crystal & space group & theory & result \\
\hline
NaSr$_3$TaS$_6$ & R$\bar{3}$c, rhombohedral & r²SCAN & electron effective mass for density of states calculations 1.4 mₑ; effective density of states for electrons at T = 300 K 4.3e+19 cm^-3; energy separation between the two lowest conduction bands 0.00 eV; m$_h$* 2.8 mₑ; hole DOS mass m$_{dh}$ 7.1 mₑ; effective valence band density of states (300 K) 4.7e+20 cm^-3 \\
KNaAl$_2$Br$_8$ & R$\bar{3}$, rhombohedral & r2SCAN+rVV10 & electron effective mass for density of states calculations 0.36 mₑ; effective density of states for electrons at T = 300 K 5.3e+18 cm^-3; energy separation between the two lowest conduction bands 1.13 eV; m$_h$* 9.0 mₑ; hole DOS mass m$_{dh}$ 17 mₑ; effective valence band density of states (300 K) 1.8e+21 cm^-3 \\
C$_4$H$_{14}$F$_6$N$_8$S$_2$Si & P$\bar{1}$, triclinic & r2SCAN+rVV10 & electron effective mass for density of states calculations 5.4 mₑ; effective density of states for electrons at T = 300 K 3.2e+20 cm^-3; energy separation between the two lowest conduction bands 0.11 eV; m$_h$* 25 mₑ; hole DOS mass m$_{dh}$ 16 mₑ; effective valence band density of states (300 K) 1.7e+21 cm^-3 \\
lithium hexahydroxoplatinate(IV) (Li$_2$Pt(OH)$_6$) & P$\bar{3}$, trigonal & r2SCAN+rVV10 & electron effective mass for density of states calculations 4.0 mₑ; effective density of states for electrons at T = 300 K 2e+20 cm^-3; energy separation between the two lowest conduction bands 0.03 eV; m$_h$* 3.5 mₑ; hole DOS mass m$_{dh}$ 9.2 mₑ; effective valence band density of states (300 K) 7e+20 cm^-3 \\
RbNa$_2$AuO$_2$ & Pnnm, orthorhombic & r²SCAN & electron effective mass for density of states calculations 2.1 mₑ; effective density of states for electrons at T = 300 K 7.4e+19 cm^-3; energy separation between the two lowest conduction bands 0.00 eV; m$_h$* 14 mₑ; hole DOS mass m$_{dh}$ 23 mₑ; effective valence band density of states (300 K) 2.8e+21 cm^-3 \\
LaMgB$_3$O$_7$ & Cmme, orthorhombic & r²SCAN & electron effective mass for density of states calculations 8.5 mₑ; effective density of states for electrons at T = 300 K 6.3e+20 cm^-3; energy separation between the two lowest conduction bands 0.00 eV; m$_h$* 4.6 mₑ; hole DOS mass m$_{dh}$ 8.8 mₑ; effective valence band density of states (300 K) 6.6e+20 cm^-3 \\
Ca$_2$YPaN$_4$ & P2/m, monoclinic & r²SCAN & electron effective mass for density of states calculations 0.66 mₑ; effective density of states for electrons at T = 300 K 1.3e+19 cm^-3; energy separation between the two lowest conduction bands 0.83 eV; m$_h$* 1.1 mₑ; hole DOS mass m$_{dh}$ 1.9 mₑ; effective valence band density of states (300 K) 6.7e+19 cm^-3 \\
Bi2SeS2 & R-3m & r2SCAN+rVV10 & electron effective mass for density of states calculations 0.54 mₑ; effective density of states for electrons at T = 300 K 9.9e+18 cm^-3; energy separation between the two lowest conduction bands 1.00 eV; m$_h$* 0.89 mₑ; hole DOS mass m$_{dh}$ 1.1 mₑ; effective valence band density of states (300 K) 3.1e+19 cm^-3 \\
Cs$_2$Na$_2$B$_{10}$O$_{17}$ & C2/c, monoclinic & r²SCAN & electron effective mass for density of states calculations 0.62 mₑ; effective density of states for electrons at T = 300 K 1.2e+19 cm^-3; energy separation between the two lowest conduction bands 0.88 eV; m$_h$* 5.5 mₑ; hole DOS mass m$_{dh}$ 5.3 mₑ; effective valence band density of states (300 K) 3e+20 cm^-3 \\
phoenicochroite (basic lead chromate) & - & r²SCAN & electron effective mass for density of states calculations 2.3 mₑ; effective density of states for electrons at T = 300 K 8.7e+19 cm^-3; energy separation between the two lowest conduction bands 0.01 eV; m$_h$* 2.0 mₑ; hole DOS mass m$_{dh}$ 4.1 mₑ; effective valence band density of states (300 K) 2.1e+20 cm^-3 \\
NaInOSe & Pmc21 & r²SCAN & electron effective mass for density of states calculations 0.27 mₑ; effective density of states for electrons at T = 300 K 3.5e+18 cm^-3; energy separation between the two lowest conduction bands 2.03 eV; m$_h$* 2.1 mₑ; hole DOS mass m$_{dh}$ 4.4 mₑ; effective valence band density of states (300 K) 2.3e+20 cm^-3 \\
β-hafnium oxide phosphate & - & r²SCAN & electron effective mass for density of states calculations 6.2 mₑ; effective density of states for electrons at T = 300 K 3.8e+20 cm^-3; energy separation between the two lowest conduction bands 0.00 eV; m$_h$* 3.3 mₑ; hole DOS mass m$_{dh}$ 5.4 mₑ; effective valence band density of states (300 K) 3.2e+20 cm^-3 \\
β-vanadyl sulfate & Pnma, orthorhombic & r2SCAN+U & electron effective mass for density of states calculations 2.5 mₑ; effective density of states for electrons at T = 300 K 1e+20 cm^-3; energy distance to the next-lowest conduction band with the same spin orientation 0.09 eV; m$_h$* 12 mₑ; hole DOS mass m$_{dh}$ 11 mₑ; effective valence band density of states (300 K) 9.5e+20 cm^-3 \\
Cs$_3$Nd$_2$DyO$_6$ & C2/m, monoclinic & r²SCAN & electron effective mass for density of states calculations 1.1 mₑ; effective density of states for electrons at T = 300 K 3.1e+19 cm^-3; energy separation between the two lowest conduction bands 0.98 eV; m$_h$* 2.9 mₑ; hole DOS mass m$_{dh}$ 7.8 mₑ; effective valence band density of states (300 K) 5.4e+20 cm^-3 \\
NaLiMoCl6 & P-31c & r2SCAN+U & electron effective mass for density of states calculations 1.2 mₑ; effective density of states for electrons at T = 300 K 3.5e+19 cm^-3; energy distance to the next-lowest conduction band with the same spin orientation 0.05 eV; energy distance to the bottom of the conduction band of opposite spin 1.32 eV; m$_h$* 2.8 mₑ; hole DOS mass m$_{dh}$ 3.1 mₑ \\
Cd4ZnF10 & R-3m & r²SCAN & electron effective mass for density of states calculations 0.42 mₑ; effective density of states for electrons at T = 300 K 6.9e+18 cm^-3; energy separation between the two lowest conduction bands 0.95 eV; m$_h$* 10 mₑ; hole DOS mass m$_{dh}$ 15 mₑ; effective valence band density of states (300 K) 1.5e+21 cm^-3 \\
Fr$_2$RbCeCl$_6$ & Fm$\bar{3}$m, cubic & r2SCAN+U & electron effective mass for density of states calculations 25 mₑ; effective density of states for electrons at T = 300 K 3.1e+21 cm^-3; energy distance to the next-lowest conduction band with the same spin orientation 0.00 eV; energy distance to the bottom of the conduction band of opposite spin 0.81 eV; hole DOS mass m$_{dh}$ 21 mₑ; effective valence band density of states (300 K) 2.4e+21 cm^-3 \\
CsK$_3$Se$_2$ & Pmc2$_1$, orthorhombic & r2SCAN+rVV10 & electron effective mass for density of states calculations 0.30 mₑ; effective density of states for electrons at T = 300 K 4.1e+18 cm^-3; energy separation between the two lowest conduction bands 0.99 eV; m$_h$* 3.9 mₑ; hole DOS mass m$_{dh}$ 4.8 mₑ; effective valence band density of states (300 K) 2.6e+20 cm^-3 \\
Rb2Sc2USe6 & C2/m & r2SCAN+rVV10 & electron effective mass for density of states calculations 10 mₑ; effective density of states for electrons at T = 300 K 8.2e+20 cm^-3; energy distance to the next-lowest conduction band with the same spin orientation 0.13 eV; m$_h$* 6.0 mₑ; hole DOS mass m$_{dh}$ 5.1 mₑ; effective valence band density of states (300 K) 2.9e+20 cm^-3 \\
Sr2ZnBiSb & Cmc21 & r2SCAN+rVV10 & electron effective mass for density of states calculations 0.11 mₑ; effective density of states for electrons at T = 300 K 9.5e+17 cm^-3; energy separation between the two lowest conduction bands 0.59 eV; m$_h$* 0.42 mₑ; hole DOS mass m$_{dh}$ 0.62 mₑ; effective valence band density of states (300 K) 1.2e+19 cm^-3 \\
Eu$_2$(CN$_2$)Cl$_2$ & C2/m, monoclinic & r²SCAN & electron effective mass for density of states calculations 2.5 mₑ; effective density of states for electrons at T = 300 K 9.7e+19 cm^-3; energy distance to the next-lowest conduction band with the same spin orientation 0.27 eV; energy distance to the bottom of the conduction band of opposite spin 0.41 eV; m$_h$* 21 mₑ; hole DOS mass m$_{dh}$ 9.8 mₑ \\
Ba$_2$HCl$_3$ & Ibam, orthorhombic & r2SCAN+rVV10 & electron effective mass for density of states calculations 1.7 mₑ; effective density of states for electrons at T = 300 K 5.8e+19 cm^-3; energy separation between the two lowest conduction bands 0.24 eV; m$_h$* 5.2 mₑ; hole DOS mass m$_{dh}$ 8.0 mₑ; effective valence band density of states (300 K) 5.7e+20 cm^-3 \\
InPuCl$_4$ & C2/c, monoclinic & r2SCAN+rVV10 & electron effective mass for density of states calculations 5.0 mₑ; effective density of states for electrons at T = 300 K 2.8e+20 cm^-3; energy distance to the next-lowest conduction band with the same spin orientation 0.03 eV; energy distance to the bottom of the conduction band of opposite spin 1.65 eV; hole DOS mass m$_{dh}$ 29 mₑ; effective valence band density of states (300 K) 3.9e+21 cm^-3 \\
La$_4$Ga$_6$O$_{15}$ & Ima2, orthorhombic & r²SCAN & electron effective mass for density of states calculations 0.39 mₑ; effective density of states for electrons at T = 300 K 6.2e+18 cm^-3; energy separation between the two lowest conduction bands 1.15 eV; m$_h$* 13 mₑ; hole DOS mass m$_{dh}$ 13 mₑ; effective valence band density of states (300 K) 1.1e+21 cm^-3 \\
C$_{19}$H$_{16}$N$_2$O$_2$S & P$\bar{1}$, triclinic & r2SCAN+rVV10 & electron effective mass for density of states calculations 14 mₑ; effective density of states for electrons at T = 300 K 1.4e+21 cm^-3; energy separation between the two lowest conduction bands 0.13 eV; m$_h$* 5.5 mₑ; hole DOS mass m$_{dh}$ 4.6 mₑ; effective valence band density of states (300 K) 2.5e+20 cm^-3 \\
BaV$_{12}$S$_{16}$ & Cm, monoclinic & r²SCAN & electron effective mass for density of states calculations 6.5 mₑ; effective density of states for electrons at T = 300 K 4.1e+20 cm^-3; energy distance to the next-lowest conduction band with the same spin orientation 0.06 eV; energy distance to the bottom of the conduction band of opposite spin 0.04 eV; m$_h$* 5.0 mₑ; hole DOS mass m$_{dh}$ 3.8 mₑ \\
SrNpBr$_6$ & R$\bar{3}$, rhombohedral & r2SCAN+rVV10 & electron effective mass for density of states calculations 6.3 mₑ; effective density of states for electrons at T = 300 K 3.9e+20 cm^-3; energy distance to the next-lowest conduction band with the same spin orientation 0.00 eV; energy distance to the bottom of the conduction band of opposite spin 0.65 eV; m$_h$* 5.0 mₑ; hole DOS mass m$_{dh}$ 4.8 mₑ \\
SrCuScSe$_2$S & Cmcm, orthorhombic & r²SCAN & electron effective mass for density of states calculations 0.72 mₑ; effective density of states for electrons at T = 300 K 1.5e+19 cm^-3; energy separation between the two lowest conduction bands 0.26 eV; m$_h$* 0.65 mₑ; hole DOS mass m$_{dh}$ 0.75 mₑ; effective valence band density of states (300 K) 1.6e+19 cm^-3 \\
LiScUSe4 & Imma & r2SCAN+rVV10 & electron effective mass for density of states calculations 7.2 mₑ; effective density of states for electrons at T = 300 K 4.8e+20 cm^-3; energy distance to the next-lowest conduction band with the same spin orientation 0.00 eV; m$_h$* 2.1 mₑ; hole DOS mass m$_{dh}$ 2.6 mₑ; effective valence band density of states (300 K) 1e+20 cm^-3 \\
CsCo$_2$InCl$_8$ & R$\bar{3}$, rhombohedral & r2SCAN+U+rVV10 & electron effective mass for density of states calculations 2.7 mₑ; effective density of states for electrons at T = 300 K 1.1e+20 cm^-3; energy distance to the next-lowest conduction band with the same spin orientation 0.49 eV; m$_h$* 7.8 mₑ; hole DOS mass m$_{dh}$ 14 mₑ; effective valence band density of states (300 K) 1.3e+21 cm^-3 \\
Sr$_3$CaO$_4$ & Cmmm, orthorhombic & r²SCAN & electron effective mass for density of states calculations 0.76 mₑ; effective density of states for electrons at T = 300 K 1.7e+19 cm^-3; energy separation between the two lowest conduction bands 0.05 eV; m$_h$* 1.4 mₑ; hole DOS mass m$_{dh}$ 3.8 mₑ; effective valence band density of states (300 K) 1.9e+20 cm^-3 \\
K2Cr2HAsO10 & P3221 & r²SCAN & electron effective mass for density of states calculations 5.9 mₑ; effective density of states for electrons at T = 300 K 3.6e+20 cm^-3; energy separation between the two lowest conduction bands 0.00 eV; m$_h$* 21 mₑ; hole DOS mass m$_{dh}$ 20 mₑ; effective valence band density of states (300 K) 2.2e+21 cm^-3 \\